DFT results

According to r2SCAN meta-GGA, YScGe (P-62m, No. 189) has an average interband ε₂ between 800 and 2500 nm of 15.